DFT results

| Formula | Symmetry | Functional | Result |
|---|---|---|---|
| ScIn3F6 | Fmmm | r²SCAN | cell volume per atom 19.0 Å3/atom |
| FeNi4Ir | Cmmm | r²SCAN | ε′(633 nm) -11; optical dielectric constant (imaginary part, 633 nm) 29 |